When NaScMnCl₆ [No. 149] is calculated with PBEsol, the formation energy from the elements is -1.75 eV atom⁻¹.
We ran r²SCAN with HSE06 band edges on interstitial O in β-magnesium molybdate [No. 12] (at the chemical potential limit most favorable to the defect) (remark: further charges may be stable) and found that its defect formation energy at the valence band maximum (q = +2) is 0.68 eV, its defect formation energy at the valence band maximum (q = +1) is 1.04 eV, its defect formation energy at the valence band maximum (q = 0) is 2.71 eV, its defect formation energy at the valence band maximum (q = -1) is 5.78 eV and its defect formation energy at the valence band maximum (q = -2) is 8.78 eV.
We ran r²SCAN+rVV10 on ordered Rb₀.₅K₀.₅Te [No. 189] and found that its density-of-states mass of conduction electrons is 2.5 mₑ, its effective conduction band density of states (300 K) is 1e+20 cm⁻³, its energy of the next conduction band above the lowest one is 0.00 eV, its hole effective mass is 1.4 mₑ, its valence-band density-of-states effective mass is 2.4 mₑ and its valence-band effective DOS at 300 K is 9.5e+19 cm⁻³.
We ran PBEsol on MnFeS₃ (0 1 0) [No. 11] (slab thickness = 8.1 Å) (remark: doubtful) and found that its work function φ is 5.36 eV.